Simulation summary

When Pt12Sc2Ge7 in P-6, no. 174 is calculated with r2SCAN, the hull distance is 106 meV atom⁻¹, the cohesive energy Ec is 5.53 eV/atom, the DOS at EF is 0.26 per eV per atom, the unrenormalized Sommerfeld coefficient γ0 is 12.6 mJ/(mol K²), the mass density is 14.16 g/cm3 and the E_form (SOC) is -0.569 eV/atom.

When Pd3Au2Zn4 in C2/m is calculated with r2SCAN, the hull distance is 45 meV atom⁻¹, the cohesive energy Ec is 3.19 eV/atom, the DOS at EF is 0.27 per eV per atom, the unrenormalized Sommerfeld coefficient γ0 is 5.67 mJ/(mol K²), the mass density is 12.19 g/cm3 and the E_form (SOC) is -0.415 eV/atom.

When ordered RuGe0.5Si0.5 in Fm-3m, no. 225 is calculated with r2SCAN, the hull distance is 59 meV atom⁻¹, the cohesive energy Ec is 5.69 eV/atom, the DOS at EF is 0.15 per eV per atom, the unrenormalized Sommerfeld coefficient γ0 is 0.72 mJ/(mol K²) and the mass density is 9.67 g/cm3.

When VAl2Sr3O9 in P-3m1, no. 164 is calculated with r2SCAN, the hull distance is 87 meV atom⁻¹, the cohesive energy Ec is 5.89 eV/atom, the DOS at EF is 0.22 per eV per atom, the unrenormalized Sommerfeld coefficient γ0 is 7.7 mJ/(mol K²) and the mass density is 5.17 g/cm3.

When Ga3CuNd in I4mm, no. 107 is calculated with r2SCAN, the hull distance is 0.0 meV atom⁻¹, the DOS at EF is 0.26 per eV per atom, the unrenormalized Sommerfeld coefficient γ0 is 3.05 mJ/(mol K²) and the mass density is 7.54 g/cm3.

When La2Ni4AgSn3 in P-4m2 is calculated with r2SCAN, the hull distance is 51 meV atom⁻¹, the cohesive energy Ec is 4.37 eV/atom, the DOS at EF is 0.71 per eV per atom, the unrenormalized Sommerfeld coefficient γ0 is 16.6 mJ/(mol K²), the mass density is 8.11 g/cm3 and the E_form (SOC) is -0.456 eV/atom.

We ran r2SCAN on In3Mo2Zr4C3 in C2/c, no. 15 and found that its hull distance is 42 meV atom⁻¹, its cohesive energy Ec is 5.93 eV/atom, its DOS at EF is 0.35 per eV per atom, its unrenormalized Sommerfeld coefficient γ0 is 9.8 mJ/(mol K²) and its mass density is 7.74 g/cm3.

We ran r²SCAN+rVV10 on Ba3SiO in Pm-3m, no. 221 and found that its hull distance is 35 meV atom⁻¹, its cohesive energy Ec is 4.28 eV/atom, its DOS at EF is 0.02 per eV per atom, its unrenormalized Sommerfeld coefficient γ0 is 0.30 mJ/(mol K²) and its mass density is 4.98 g/cm3.